{"compound": "intermetallic FeZn4", "space_group": "I4/m, #87", "method": "r²SCAN", "iron electric field gradient (V_zz) [×10²¹ V/m²]": -1.77, "EFG asymmetry parameter η at the Fe site": 0.00, "zinc electric field gradient (V_zz) [×10²¹ V/m²]": 2.88, "EFG asymmetry parameter η at the Zn site": 0.79, "modulus of the zinc nuclear quadrupole coupling e²Qq/h [MHz]": 8.49, "highest pure quadrupole resonance frequency of zinc [MHz]": 2.33}
{"compound": "gadolinium palladium silicide (GdPd2Si)", "space_group": "Pnma, #62", "method": "r²SCAN", "gadolinium electric field gradient (V_zz) [×10²¹ V/m²]": 9.12, "EFG asymmetry parameter η at the Gd site": 0.56, "modulus of the gadolinium nuclear quadrupole coupling e²Qq/h [MHz]": 280, "highest pure quadrupole resonance frequency of gadolinium [MHz]": 147, "palladium electric field gradient (V_zz) [×10²¹ V/m²]": -6.70, "EFG asymmetry parameter η at the Pd site": 0.76}
{"compound": "TaO(PO4)", "space_group": "Pnma", "method": "r²SCAN", "tantalum electric field gradient (V_zz) [×10²¹ V/m²]": 8.53, "EFG asymmetry parameter η at the Ta site": 0.24, "modulus of the tantalum nuclear quadrupole coupling e²Qq/h [MHz]": 654, "highest pure quadrupole resonance frequency of tantalum [MHz]": 139, "phosphorus electric field gradient (V_zz) [×10²¹ V/m²]": -0.69, "EFG asymmetry parameter η at the P site": 0.97}
{"compound": "Hf2Rh", "space_group": "I4/mmm", "method": "r²SCAN", "hafnium electric field gradient (V_zz) [×10²¹ V/m²]": 8.05, "EFG asymmetry parameter η at the Hf site": 0.00, "modulus of the hafnium nuclear quadrupole coupling e²Qq/h [MHz]": 656, "highest pure quadrupole resonance frequency of hafnium [MHz]": 140, "rhodium electric field gradient (V_zz) [×10²¹ V/m²]": -1.57, "EFG asymmetry parameter η at the Rh site": 0.00}